monoclinic Ge1 Sb4 Se4 Sn1 Te4 in Cm; rVV10; conventional cell volume: 858.3 Å³; number of formula units Z: 2
rhombohedral intermetallic CaCu2Sn in R-3m; r2SCAN; cell volume V (hexagonal axes, 12 atoms): 248.7 Å³
monoclinic Ir1 Mo1 Se2 Te2 in P2/m; PBE; volume of the unit cell: 135.5 Å³; number of atoms in the cell: 6
cubic intermetallic Sr3Ca in Pm-3m; PBEsol; unit cell volume: 195.6 Å³; number of formula units Z: 1; volume per atom: 48.91 Å³
Sc2YAl2N5 in R3m; SOGGA; volume of the unit cell (hexagonal axes, Z = 3): 317.9 Å³
1T-TaS2 in P-3m1; r2SCAN+D3(BJ); unit cell volume: 58.05 Å³; number of formula units Z: 1
FeCo8 in I4/mmm; r2SCAN; cell volume (Z = 2): 197.3 Å³
LiScIn2Br6 in Fm-3m; r2SCAN+rVV10; conventional cell volume (40 atoms): 1157 Å³
cubic intermetallic RuAl in P213; vdW-DF3-opt1; unit cell volume: 111.4 Å³; number of atoms in the cell: 8
SrCoRh4P2 in Immm; PET-OMat-S (machine-learned potential); unit-cell volume (Z = 2): 246.4 Å³
TaPt3 in P21/m; r2SCAN+rVV10; volume of the conventional unit cell (16 atoms): 247.0 Å³
In2SeS in R3m; PBE+D3(BJ); conventional cell volume (hexagonal axes): 333.1 Å³; number of atoms in the cell: 12